r2SCAN gives Bi2SrO6 [P-31m] a cell volume V of 144.4 Å³ and a number of atoms in the cell of 9.

PBEsol gives IrLaCs3O6 [R-3c] a conventional cell volume (hexagonal axes, Z = 6) of 1329 Å³.

PBEsol gives AlGaCu2S2Se2 [C2] a unit cell volume of 315.1 Å³ and a number of formula units Z of 2.

r2SCAN gives InBAs2 [Cm] a unit cell volume of 663.4 Å³, a number of atoms in the cell of 32 and a volume per atom of 20.73 Å³.

PBE predicts that BiFePbBaO6 [F-43m] has a unit cell volume of 586.7 Å³, a number of formula units Z of 4 and a volume per atom of 14.67 Å³.

SevenNet-l3i5 (machine-learned potential) gives AlB2-type WB2 a volume of the unit cell (3 atoms) of 26.75 Å³.

r²SCAN+rVV10 gives Pb2RbCs2Cl7 [I4/mmm] a unit cell volume (Z = 2) of 878.9 Å³.

MACE-MPA-0 (machine-learned potential) gives MoCrTa4 [Amm2] a conventional cell volume (Z = 2) of 199.8 Å³.

HSE06+D3 gives C7H5BrO2 [P21] a unit cell volume (30 atoms) of 339.1 Å³.

LDA predicts that ZrCdGa2 [P4/mmm] has a volume of the conventional unit cell (4 atoms) of 68.77 Å³.

r2SCAN predicts that Cu2Nd2O5 [Pbam] has a unit cell volume (Z = 2) of 214.9 Å³.

vdW-DF3-opt1 gives V2TaC2 [R-3m] a conventional cell volume (hexagonal axes) of 164.3 Å³ and a number of formula units Z of 3.